Calculated properties

According to PBEsol, Mn₂Ge (P6̄2m) has a net moment of 5.54 μB per formula unit.

According to r2SCAN+rVV10, ReSeTe (P6̄m2) (remark: another spin order may be lower) has a total magnetic moment of 0.75 μB/formula unit.

According to r2SCAN, Rb2CdSiSe4 (I-42m) has a net moment of 0.00 μB/formula unit.

According to r2SCAN+rVV10, NaGa₂I₈ (C2/m) has a net moment of 0.71 μB/formula unit.

At the r2SCAN level, Mg₆Zr₂₁C₂₆ (Fm3̄m) shows a total spin moment per formula unit of 0.00 μB.

According to HSE06, D022 VPd₃ (remark: doubtful: the run may have ended in a false, metastable or unconverged electronic or spin state; other calculations of this phase find no net moment) has a total magnetic moment of 1.22 μB per formula unit.

According to PBEsol, FePd2Se2 (Ibam) has a total magnetic moment of 0.00 μB per formula unit.

At the r2SCAN level, Fe₃Ag (Pm3̄m) shows a total spin moment per formula unit of 8.78 μB.

According to r2SCAN, Ti₁₀Ta₅C₁₂ (R3) has a net moment per formula unit of 0.00 μB.

According to r2SCAN, BaYHf2N4 (R-3m) has a net magnetic moment per formula unit of 0.00 μB.

At the r2SCAN+rVV10 level, InSiPSe (R3m) shows a total spin moment of 0.00 μB/formula unit.

According to r2SCAN+rVV10, Cd₈SbAsP₂I₄ (P4̄) has a magnetic moment per formula unit of 0.00 μB.

At the r2SCAN level, Ba₃RhH₅ (I4/mcm) shows a net moment of 0.00 μB/formula unit.

At the r2SCAN level, KScSiO₄ (P31c) shows a magnetic moment of 0.00 μB per formula unit.

At the HSE06 level, PbLa₆O₄(PO₄)₄ (P1̄) shows a net moment of 0.00 μB/formula unit.

According to r2SCAN+rVV10, half-Heusler ThRhSb has a total spin moment of 0.00 μB/formula unit.

According to PBEsol, CaNiGe2 (Cmcm) has a net magnetic moment of 0.00 μB/formula unit.

At the r2SCAN+U level, YCrO₃ (R3̄c) shows a total magnetic moment per formula unit of 0.00 μB.

At the r2SCAN level, Mn₆Al₂BC (R3̄m) (remark: another spin order may be lower) shows a total magnetic moment of 18.65 μB per formula unit.

At the r2SCAN level, CeNiC₂ (Amm2) (remark: the magnetic order is undecided) shows a magnetic moment per formula unit of 0.00 μB.

At the r2SCAN level, Cs₂ZnAlAs₂I (I4̄m2) shows a total magnetic moment of 0.00 μB per formula unit.

According to r2SCAN+D4, C₂N₂Se (Cmcm) has a total spin moment of 0.00 μB/formula unit.

According to HSE06, CaSmNiFeO₆ (Pc) (remark: 4f moments left out) has a net moment of 5.0 μB per formula unit.

At the PBE+U level, ilmenite-type MnSnO3 (R-3) (remark: not the ground state) shows a total spin moment per formula unit of 5.0 μB.

At the r2SCAN level, Nb₃Co₃Cu₄ (P3m1) (remark: another spin order may be lower) shows a magnetic moment of 5.24 μB/formula unit.

According to r2SCAN+U, ZnVF₆ (P1̄) has a net magnetic moment of 1.00 μB/formula unit.

At the optB88-vdW level, MnGe₂SSe₂ (Imm2) (remark: another spin order may be lower) shows a magnetic moment of 5.00 μB per formula unit.

According to r2SCAN+D4, GaTeI (P21/c) has a net magnetic moment per formula unit of 0.00 μB.

At the PBE+U level, MgCo3Sn4O12 (Im-3) (remark: another spin order may be lower) shows a total magnetic moment per formula unit of 3.0 μB.

According to r2SCAN, Mg₂Ni₉Ga₈ (I4/m) has a net moment of 0.00 μB/formula unit.

According to PBE+U, CdFeCr₂O₆ (Pmc2₁) has a magnetic moment of 0.00 μB per formula unit.

At the HSEsol level, NiIn₂S₄ (Fd3̄m) (remark: another spin order may be lower) shows a magnetic moment of 2.00 μB per formula unit.